Calculated properties

## InGa3Se4 in P3m1
PBE+D3 results
cell volume V: 210.4 Å³
number of atoms in the cell: 8

## stannous chloride (SnCl$_{2}$) in C2/m
r2SCAN+rVV10 results
cell volume V: 486.6 Å³
number of atoms in the cell: 18

## PrScO3 in Pnma
DFT (r2SCAN) results
cell volume V: 263.0 Å³
number of formula units Z: 4

## CLa$_{3}$Tl in Pm$\bar{3}$m
SCAN results
cell volume V (Z = 1): 142.3 Å³
volume per atom: 28.47 Å³